Simulation summary

We ran DFT (r2SCAN) on Sc5Ga2Sn [I4/mcm] and found that its number of interstitial electrons per formula unit is 0.20.
We ran hybrid DFT (HSE06) on In2SnPb [I-4m2] (remark: doubtful) and found that its mean Fermi velocity ⟨vF⟩ is 10.82 10⁵ m/s.
We ran DFT (r2SCAN) on Cu2Pt2La3Si4 [Immm, #71] and found that its stiffness matrix element C44 is 62.9 GPa, its stiffness matrix element C55 is 60.4 GPa and its stiffness matrix element C66 is 33.7 GPa.
When La4N2Te3 [Pnma, #62] is calculated with r²SCAN+rVV10, the La root mean square displacement (1D RMSD) at 298 K is 0.091 Å, the N root mean square displacement (1D RMSD) at 298 K is 0.095 Å and the Te root mean square displacement (1D RMSD) at 298 K is 0.103 Å.